Calculated properties

| formula | space group | method | shear modulus [GPa] | Young's modulus [GPa] | Poisson ratio | theoretical density [g/cm3] | K [GPa] | universal anisotropy index A^U |
|---|---|---|---|---|---|---|---|---|
| Rh₂Mg₅Ca | Immm | r2SCAN | 22.9 | 59.6 | 0.30 | 3.60 | 49.4 | 1.5 |